Within r²SCAN+rVV10, Sr2Sn2AsP [P4mm] is found to have an orbital-resolved DOS at E_F for Sr 4d (eV⁻¹ per Sr atom) of 0.11, an orbital-resolved DOS at E_F for Sn 5s (eV⁻¹ per Sn atom) of 0.045, an orbital-resolved DOS at E_F for Sn 5p (eV⁻¹ per Sn atom) of 0.35, an orbital-resolved DOS at E_F for As 4s (eV⁻¹ per As atom) of 0.003, an orbital-resolved DOS at E_F for As 4p (eV⁻¹ per As atom) of 0.32 and an orbital-resolved DOS at E_F for P 3p (eV⁻¹ per P atom) of 0.29. tetragonal Pt₄VZn₃ [P4/mmm] was studied in r2SCAN, where its orbital-resolved DOS at E_F for V 3d (eV⁻¹ per V atom) equals 1.06, its orbital-resolved DOS at E_F for Pt 5d (eV⁻¹ per Pt atom) equals 0.23 and its orbital-resolved DOS at E_F for Zn 3d (eV⁻¹ per Zn atom) equals 0.009. Within r2SCAN, tetragonal IrMgPtTi [I-4m2] is found to have an orbital-resolved DOS at E_F for Ti 3d (eV⁻¹ per Ti atom) of 0.49, an orbital-resolved DOS at E_F for Ir 5d (eV⁻¹ per Ir atom) of 0.17 and an orbital-resolved DOS at E_F for Pt 5d (eV⁻¹ per Pt atom) of 0.12. Within r2SCAN, tetragonal NiTi₂ [I4/mcm] is found to have an orbital-resolved DOS at E_F for Ti 3d (eV⁻¹ per Ti atom) of 1.10 and an orbital-resolved DOS at E_F for Ni 3d (eV⁻¹ per Ni atom) of 0.37. Within r2SCAN, orthorhombic LuPd₂Th [Amm2] is found to have an orbital-resolved DOS at E_F for Lu 5d (eV⁻¹ per Lu atom) of 0.75, an orbital-resolved DOS at E_F for Lu 4f (eV⁻¹ per Lu atom) of 0.001, an orbital-resolved DOS at E_F for Th 6d (eV⁻¹ per Th atom) of 1.07, an orbital-resolved DOS at E_F for Th 5f (eV⁻¹ per Th atom) of 0.34 and an orbital-resolved DOS at E_F for Pd 4d (eV⁻¹ per Pd atom) of 0.11. Within r2SCAN, tetragonal Ga₅La₄Sc [P4/mmm] is found to have an orbital-resolved DOS at E_F for La 5d (eV⁻¹ per La atom) of 0.53, an orbital-resolved DOS at E_F for La 4f (eV⁻¹ per La atom) of 0.075, an orbital-resolved DOS at E_F for Sc 3d (eV⁻¹ per Sc atom) of 0.50, an orbital-resolved DOS at E_F for Ga 4s (eV⁻¹ per Ga atom) of 0.039 and an orbital-resolved DOS at E_F for Ga 4p (eV⁻¹ per Ga atom) of 0.25. Y2Ru [I4/mcm] was studied in r2SCAN, where its orbital-resolved DOS at E_F for Y 4d (eV⁻¹ per Y atom) equals 0.62 and its orbital-resolved DOS at E_F for Ru 4d (eV⁻¹ per Ru atom) equals 0.31. hexagonal Ga₃PtRu₂Sc₃ [P-62m] was studied in r2SCAN, where its orbital-resolved DOS at E_F for Sc 3d (eV⁻¹ per Sc atom) equals 0.60, its orbital-resolved DOS at E_F for Ru 4d (eV⁻¹ per Ru atom) equals 0.69, its orbital-resolved DOS at E_F for Pt 5d (eV⁻¹ per Pt atom) equals 0.16, its orbital-resolved DOS at E_F for Ga 4s (eV⁻¹ per Ga atom) equals 0.041 and its orbital-resolved DOS at E_F for Ga 4p (eV⁻¹ per Ga atom) equals 0.49. Within r2SCAN, tetragonal GeInK [P4/nmm] is found to have an orbital-resolved DOS at E_F for In 5s (eV⁻¹ per In atom) of 0.055, an orbital-resolved DOS at E_F for In 5p (eV⁻¹ per In atom) of 0.078, an orbital-resolved DOS at E_F for Ge 4s (eV⁻¹ per Ge atom) of 0.008 and an orbital-resolved DOS at E_F for Ge 4p (eV⁻¹ per Ge atom) of 0.41. LaMn6Sn4Ge2 [P6/mmm] was studied in r2SCAN, where its orbital-resolved DOS at E_F for Ge 4p (eV⁻¹ per Ge atom) equals 0.29. Within r2SCAN, hexagonal InSc₃ [P6₃/mmc] is found to have an orbital-resolved DOS at E_F for Sc 3d (eV⁻¹ per Sc atom) of 0.91, an orbital-resolved DOS at E_F for In 5s (eV⁻¹ per In atom) of 0.007 and an orbital-resolved DOS at E_F for In 5p (eV⁻¹ per In atom) of 0.13. tetragonal CoPd₃Zn₄ [P4/mmm] was studied in r2SCAN, where its orbital-resolved DOS at E_F for Co 3d (eV⁻¹ per Co atom) equals 0.46, its orbital-resolved DOS at E_F for Pd 4d (eV⁻¹ per Pd atom) equals 0.13 and its orbital-resolved DOS at E_F for Zn 3d (eV⁻¹ per Zn atom) equals 0.008. tetragonal NbRu₂Zn [P4/mmm] was studied in r2SCAN, where its orbital-resolved DOS at E_F for Nb 4d (eV⁻¹ per Nb atom) equals 0.24, its orbital-resolved DOS at E_F for Ru 4d (eV⁻¹ per Ru atom) equals 0.78 and its orbital-resolved DOS at E_F for Zn 3d (eV⁻¹ per Zn atom) equals 0.036. FeCoRh2 [I-4m2] was studied in r2SCAN, where its orbital-resolved DOS at E_F for Fe 3d (eV⁻¹ per Fe atom) equals 0.53, its orbital-resolved DOS at E_F for Co 3d (eV⁻¹ per Co atom) equals 0.65 and its orbital-resolved DOS at E_F for Rh 4d (eV⁻¹ per Rh atom) equals 0.68. LaMgZn [Pmma] was studied in r2SCAN, where its orbital-resolved DOS at E_F for La 5d (eV⁻¹ per La atom) equals 1.26, its orbital-resolved DOS at E_F for La 4f (eV⁻¹ per La atom) equals 0.13 and its orbital-resolved DOS at E_F for Zn 3d (eV⁻¹ per Zn atom) equals 0.012. Within r2SCAN, La2RhAuGa [P21/m] is found to have an orbital-resolved DOS at E_F for La 5d (eV⁻¹ per La atom) of 0.87, an orbital-resolved DOS at E_F for La 4f (eV⁻¹ per La atom) of 0.11, an orbital-resolved DOS at E_F for Rh 4d (eV⁻¹ per Rh atom) of 0.34, an orbital-resolved DOS at E_F for Au 5d (eV⁻¹ per Au atom) of 0.078, an orbital-resolved DOS at E_F for Ga 4s (eV⁻¹ per Ga atom) of 0.044 and an orbital-resolved DOS at E_F for Ga 4p (eV⁻¹ per Ga atom) of 0.77.